Calculated properties

monoclinic Au2LaSn3 in C2/m, no. 12 by DFT-r2SCAN -> electrons per atom (filled shells, La 5d) 2.3, band centre from the Fermi level (filled shells, La 5d) -2.73 eV, electrons per atom (filled shells, La 4f) 0.2, band centre from the Fermi level (filled shells, La 4f) -1.85 eV, electrons per atom (filled shells, Au 5d) 9.6, band centre from the Fermi level (filled shells, Au 5d) -5.12 eV
orthorhombic CeIrSi2 in Cmcm, no. 63 by DFT-r2SCAN -> electrons per atom (filled shells, Si 3p) 2.7, band centre from the Fermi level (filled shells, Si 3p) -3.53 eV